PBEsol gives orthorhombic ordered In0.5Ga0.25Al0.25Sb0.375As0.625 (space group Amm2) a cell volume of 884.9 Å³ and a number of atoms in the cell of 32.
r2SCAN+rVV10 predicts that monoclinic Na5P3S10 (space group C2) has a cell volume of 841.0 Å³ and a number of atoms in the cell of 36.
PBE gives orthorhombic ruthenium sesquisilicide a cell volume of 558.0 Å³, a number of atoms in the cell of 40 and a volume per atom of 13.95 Å³.
PBE+D3(BJ) gives monoclinic SnTiS4 (space group P2/m) a cell volume of 122.9 Å³, a number of atoms in the cell of 6 and a volume per atom of 20.48 Å³.
PBE gives rhombohedral BiAl4As2Sb (space group R3m) a cell volume (hexagonal axes, Z = 3) of 659.1 Å³.
r²SCAN predicts that monoclinic Al5Mn (space group C2/m) has a cell volume (12 atoms) of 182.2 Å³.
PBE gives rhombohedral zirconium silicate (space group R-3m) a cell volume (hexagonal axes, 18 atoms) of 175.1 Å³.
r2SCAN+rVV10 predicts that triclinic C22H27CoO6Ti (space group P1) has a cell volume of 538.1 Å³, a number of formula units Z of 1 and a volume per atom of 9.440 Å³.